Formula, Space group, Theory, Result
NiPd₃Zn₄, I4/mmm, DFT-r2SCAN, ΔE_hull 32 meV atom⁻¹; cohesive energy E_c 3.33 eV/atom; electronic DOS g(E_F) 0.33 per eV per atom; unenhanced Sommerfeld coefficient γ 6.24 mJ/(mol K²); density 9.92 g/cm^3
Ca2Cu3AgGa4, P-4m2, DFT-r2SCAN, ΔE_hull 46 meV atom⁻¹; cohesive energy E_c 3.33 eV/atom; electronic DOS g(E_F) 0.45 per eV per atom; unenhanced Sommerfeld coefficient γ 10.6 mJ/(mol K²); density 6.05 g/cm^3
La₂Co₂SiC, Immm, DFT-r2SCAN, ΔE_hull 6 meV atom⁻¹; cohesive energy E_c 5.36 eV/atom; electronic DOS g(E_F) 0.56 per eV per atom; unenhanced Sommerfeld coefficient γ 7.98 mJ/(mol K²); density 6.56 g/cm^3
Ba₂GaTeS₅, Cmc2₁, r2SCAN+rVV10, ΔE_hull 97 meV atom⁻¹; cohesive energy E_c 4.15 eV/atom; electronic DOS g(E_F) 0.06 per eV per atom; unenhanced Sommerfeld coefficient γ 1.26 mJ/(mol K²); density 4.42 g/cm^3; formation enthalpy with spin-orbit coupling -1.327 eV/atom
AgAuZn, Cm, DFT-r2SCAN, ΔE_hull 47 meV atom⁻¹; cohesive energy E_c 2.71 eV/atom; electronic DOS g(E_F) 0.27 per eV per atom; unenhanced Sommerfeld coefficient γ 1.92 mJ/(mol K²); density 12.61 g/cm^3; formation enthalpy with spin-orbit coupling -0.126 eV/atom
Ti₄CoPd₃, P4/mmm, DFT-r2SCAN, ΔE_hull 31 meV atom⁻¹; cohesive energy E_c 4.96 eV/atom; electronic DOS g(E_F) 0.85 per eV per atom; unenhanced Sommerfeld coefficient γ 16.08 mJ/(mol K²); density 7.92 g/cm^3
Sr₂Au₂Sn, Immm, DFT-r2SCAN, ΔE_hull 14 meV atom⁻¹; cohesive energy E_c 3.54 eV/atom; electronic DOS g(E_F) 0.26 per eV per atom; unenhanced Sommerfeld coefficient γ 3.10 mJ/(mol K²); density 8.32 g/cm^3; formation enthalpy with spin-orbit coupling -0.802 eV/atom
Y3ScSb4, P2/c, r2SCAN+rVV10, ΔE_hull 14 meV atom⁻¹; cohesive energy E_c 4.88 eV/atom; electronic DOS g(E_F) 0.12 per eV per atom; unenhanced Sommerfeld coefficient γ 2.24 mJ/(mol K²); density 5.82 g/cm^3; formation enthalpy with spin-orbit coupling -1.324 eV/atom
Ba3Ni4As4, Pmmm, DFT-r2SCAN, ΔE_hull 174 meV atom⁻¹; cohesive energy E_c 3.95 eV/atom; electronic DOS g(E_F) 0.47 per eV per atom; unenhanced Sommerfeld coefficient γ 12.1 mJ/(mol K²); density 6.63 g/cm^3
Pd₃Ga₂Al₈, Cmmm, DFT-r2SCAN, ΔE_hull 88 meV atom⁻¹; cohesive energy E_c 3.99 eV/atom; electronic DOS g(E_F) 0.20 per eV per atom; unenhanced Sommerfeld coefficient γ 6.2 mJ/(mol K²); density 5.14 g/cm^3
Sc₄Pt₂Ag, R3̄m, DFT-r2SCAN, ΔE_hull 44 meV atom⁻¹; cohesive energy E_c 5.22 eV/atom; electronic DOS g(E_F) 0.72 per eV per atom; unenhanced Sommerfeld coefficient γ 11.97 mJ/(mol K²); density 8.03 g/cm^3; formation enthalpy with spin-orbit coupling -0.883 eV/atom
HfNiZn2, Cmcm, DFT-r2SCAN, ΔE_hull 34 meV atom⁻¹; cohesive energy E_c 3.81 eV/atom; electronic DOS g(E_F) 0.52 per eV per atom; unenhanced Sommerfeld coefficient γ 4.92 mJ/(mol K²); density 10.35 g/cm^3; formation enthalpy with spin-orbit coupling -0.324 eV/atom
Y₆PdS₄, Cmcm, DFT-r2SCAN, ΔE_hull 0.0 meV atom⁻¹; cohesive energy E_c 5.54 eV/atom; electronic DOS g(E_F) 0.47 per eV per atom; unenhanced Sommerfeld coefficient γ 12.1 mJ/(mol K²); density 5.07 g/cm^3
Sr₈Rh₂Pd, P1̄, DFT-r2SCAN, ΔE_hull 51 meV atom⁻¹; cohesive energy E_c 2.88 eV/atom; electronic DOS g(E_F) 0.56 per eV per atom; unenhanced Sommerfeld coefficient γ 14.5 mJ/(mol K²); density 3.80 g/cm^3
Au8Ge3Bi3, C2/m, DFT-r2SCAN, ΔE_hull 79 meV atom⁻¹; cohesive energy E_c 3.20 eV/atom; electronic DOS g(E_F) 0.41 per eV per atom; unenhanced Sommerfeld coefficient γ 13.4 mJ/(mol K²); density 13.21 g/cm^3; formation enthalpy with spin-orbit coupling 0.087 eV/atom
HfTi₃Nb, P1̄, DFT-r2SCAN, ΔE_hull 81 meV atom⁻¹; cohesive energy E_c 5.30 eV/atom; electronic DOS g(E_F) 1.16 per eV per atom; unenhanced Sommerfeld coefficient γ 13.70 mJ/(mol K²); density 7.47 g/cm^3; formation enthalpy with spin-orbit coupling 0.068 eV/atom